DFT (r2SCAN) run on tetragonal Ti3B2 (#127) finished: electric field gradient Vzz at B = 0.38 ×10²¹ V/m², EFG asymmetry parameter η at the B site = 0.44, modulus of the boron nuclear quadrupole coupling e²Qq/h = 0.373 MHz, highest pure quadrupole resonance frequency of boron = 0.193 MHz
DFT (r2SCAN) run on ScZr3 (Pmmn) finished: electric field gradient Vzz at Sc = 1.96 ×10²¹ V/m², EFG asymmetry parameter η at the Sc site = 0.18, modulus of the scandium nuclear quadrupole coupling e²Qq/h = 10.4 MHz, highest pure quadrupole resonance frequency of scandium = 2.23 MHz
DFT (r2SCAN) run on hexagonal Ta2MoB6 (#191) finished: electric field gradient Vzz at Ta = 11.4 ×10²¹ V/m², EFG asymmetry parameter η at the Ta site = 0.01, modulus of the tantalum nuclear quadrupole coupling e²Qq/h = 877 MHz, highest pure quadrupole resonance frequency of tantalum = 188 MHz, electric field gradient Vzz at Mo = 1.49 ×10²¹ V/m², EFG asymmetry parameter η at the Mo site = 0.10
DFT (r2SCAN) run on tetragonal Nb4Fe4Si7 (#139) finished: electric field gradient Vzz at Fe = -2.25 ×10²¹ V/m², EFG asymmetry parameter η at the Fe site = 0.57
r²SCAN+rVV10 run on rhombohedral Ac3N3Br (#148) finished: electric field gradient Vzz at Ac = 26.1 ×10²¹ V/m², EFG asymmetry parameter η at the Ac site = 0.05, electric field gradient Vzz at N = -2.22 ×10²¹ V/m², EFG asymmetry parameter η at the N site = 0.22, modulus of the nitrogen nuclear quadrupole coupling e²Qq/h = 1.10 MHz, highest pure quadrupole resonance frequency of nitrogen = 0.883 MHz
DFT (r2SCAN) run on tetragonal CaPd2Au (#123) finished: electric field gradient Vzz at Ca = 0.23 ×10²¹ V/m², EFG asymmetry parameter η at the Ca site = 0.00, modulus of the calcium nuclear quadrupole coupling e²Qq/h = 0.226 MHz, highest pure quadrupole resonance frequency of calcium = 0.049 MHz, electric field gradient Vzz at Pd = -8.88 ×10²¹ V/m², EFG asymmetry parameter η at the Pd site = 0.02
r²SCAN+rVV10 run on Tl2RaBr8 (C2/m) finished: electric field gradient Vzz at Tl = -16.8 ×10²¹ V/m², EFG asymmetry parameter η at the Tl site = 0.26, electric field gradient Vzz at Ra = 12.7 ×10²¹ V/m², EFG asymmetry parameter η at the Ra site = 0.85
DFT (r2SCAN) run on Rh4Pt3Zn (C2/m) finished: electric field gradient Vzz at Zn = 0.50 ×10²¹ V/m², EFG asymmetry parameter η at the Zn site = 0.31, modulus of the zinc nuclear quadrupole coupling e²Qq/h = 1.47 MHz, highest pure quadrupole resonance frequency of zinc = 0.432 MHz
DFT (r2SCAN) run on cubic Ba2ScGeO6 (#225) finished: electric field gradient Vzz at Ba = 0.00 ×10²¹ V/m², electric field gradient Vzz at Sc = 0.00 ×10²¹ V/m², electric field gradient Vzz at Ge = 0.00 ×10²¹ V/m², electric field gradient Vzz at O = 4.64 ×10²¹ V/m², EFG asymmetry parameter η at the O site = 0.00, modulus of the oxygen nuclear quadrupole coupling e²Qq/h = 2.87 MHz
DFT (r2SCAN) run on tetragonal Au4Al (#87) finished: electric field gradient Vzz at Al = -0.05 ×10²¹ V/m², EFG asymmetry parameter η at the Al site = 0.00
r²SCAN+rVV10 run on Tl2PuSnTe4 (P2/m) finished: electric field gradient Vzz at Sn = 4.40 ×10²¹ V/m², EFG asymmetry parameter η at the Sn site = 0.21
DFT (r2SCAN) run on Ca2MgZn4Ge3 (P-4m2) finished: electric field gradient Vzz at Ca = -1.31 ×10²¹ V/m², EFG asymmetry parameter η at the Ca site = 0.87, modulus of the calcium nuclear quadrupole coupling e²Qq/h = 1.30 MHz, highest pure quadrupole resonance frequency of calcium = 0.255 MHz, electric field gradient Vzz at Mg = -1.66 ×10²¹ V/m², EFG asymmetry parameter η at the Mg site = 0.00
DFT (r2SCAN) run on Ni2RuRh (Cm) finished: electric field gradient Vzz at Ru = 1.87 ×10²¹ V/m², EFG asymmetry parameter η at the Ru site = 0.13, modulus of the ruthenium nuclear quadrupole coupling e²Qq/h = 20.8 MHz, highest pure quadrupole resonance frequency of ruthenium = 6.23 MHz, electric field gradient Vzz at Rh = 3.10 ×10²¹ V/m², EFG asymmetry parameter η at the Rh site = 0.66
DFT (r2SCAN) run on orthorhombic LaPdZn2In (#44) finished: electric field gradient Vzz at La = 8.68 ×10²¹ V/m², EFG asymmetry parameter η at the La site = 0.21, modulus of the lanthanum nuclear quadrupole coupling e²Qq/h = 43.2 MHz, highest pure quadrupole resonance frequency of lanthanum = 9.22 MHz, electric field gradient Vzz at Pd = -6.08 ×10²¹ V/m², EFG asymmetry parameter η at the Pd site = 0.20
r²SCAN+rVV10 run on triclinic TlScSn2Cl8 (#2) finished: electric field gradient Vzz at Tl = -10.5 ×10²¹ V/m², EFG asymmetry parameter η at the Tl site = 0.18, electric field gradient Vzz at Sc = 2.38 ×10²¹ V/m², EFG asymmetry parameter η at the Sc site = 0.72, modulus of the scandium nuclear quadrupole coupling e²Qq/h = 12.7 MHz, highest pure quadrupole resonance frequency of scandium = 2.57 MHz
r²SCAN+rVV10 run on Ba4SbP (C2/c) finished: electric field gradient Vzz at Sb = 4.86 ×10²¹ V/m², EFG asymmetry parameter η at the Sb site = 0.91, modulus of the antimony nuclear quadrupole coupling e²Qq/h = 63.8 MHz, highest pure quadrupole resonance frequency of antimony = 17.1 MHz, electric field gradient Vzz at P = -1.01 ×10²¹ V/m², EFG asymmetry parameter η at the P site = 0.07
DFT (r2SCAN) run on YNi4Cu8 (I4/mmm) finished: electric field gradient Vzz at Y = 1.88 ×10²¹ V/m², EFG asymmetry parameter η at the Y site = 0.00, electric field gradient Vzz at Ni = -2.57 ×10²¹ V/m², EFG asymmetry parameter η at the Ni site = 0.73, modulus of the nickel nuclear quadrupole coupling e²Qq/h = 10.1 MHz, highest pure quadrupole resonance frequency of nickel = 5.46 MHz
DFT (r2SCAN) run on tetragonal Ti2Ir5GaB2 (#127) finished: electric field gradient Vzz at Ti = 3.88 ×10²¹ V/m², EFG asymmetry parameter η at the Ti site = 0.89, modulus of the titanium nuclear quadrupole coupling e²Qq/h = 23.2 MHz, highest pure quadrupole resonance frequency of titanium = 4.55 MHz, electric field gradient Vzz at Ga = 2.73 ×10²¹ V/m², EFG asymmetry parameter η at the Ga site = 0.05
DFT (r2SCAN) run on orthorhombic Ca5YMg4 (#47) finished: electric field gradient Vzz at Y = 3.11 ×10²¹ V/m², EFG asymmetry parameter η at the Y site = 0.24
DFT (r2SCAN) run on orthorhombic Rh6Zn5Si (#71) finished: electric field gradient Vzz at Si = 0.61 ×10²¹ V/m², EFG asymmetry parameter η at the Si site = 0.98
r²SCAN+rVV10 run on trigonal GaSiPS (#156) finished: electric field gradient Vzz at P = -5.60 ×10²¹ V/m², EFG asymmetry parameter η at the P site = 0.00, electric field gradient Vzz at S = -5.54 ×10²¹ V/m², EFG asymmetry parameter η at the S site = 0.00, modulus of the sulfur nuclear quadrupole coupling e²Qq/h = 9.30 MHz, highest pure quadrupole resonance frequency of sulfur = 4.65 MHz
r²SCAN+rVV10 run on tetragonal Cs2TlAg3Cl6 (#123) finished: electric field gradient Vzz at Cs = 4.52 ×10²¹ V/m², EFG asymmetry parameter η at the Cs site = 0.00, modulus of the cesium nuclear quadrupole coupling e²Qq/h = 0.375 MHz, highest pure quadrupole resonance frequency of cesium = 0.080 MHz, electric field gradient Vzz at Tl = -0.44 ×10²¹ V/m², EFG asymmetry parameter η at the Tl site = 0.00
r²SCAN+rVV10 run on rhombohedral PbEu2I6 (#166) finished: electric field gradient Vzz at Pb = 2.20 ×10²¹ V/m², EFG asymmetry parameter η at the Pb site = 0.00, electric field gradient Vzz at Eu = 0.90 ×10²¹ V/m², EFG asymmetry parameter η at the Eu site = 0.00, modulus of the europium nuclear quadrupole coupling e²Qq/h = 19.6 MHz, highest pure quadrupole resonance frequency of europium = 5.88 MHz
DFT (r2SCAN) run on orthorhombic V2PdPt (#65) finished: electric field gradient Vzz at V = 2.75 ×10²¹ V/m², EFG asymmetry parameter η at the V site = 0.14, modulus of the vanadium nuclear quadrupole coupling e²Qq/h = 3.45 MHz, highest pure quadrupole resonance frequency of vanadium = 0.739 MHz, electric field gradient Vzz at Pd = -2.55 ×10²¹ V/m², EFG asymmetry parameter η at the Pd site = 0.53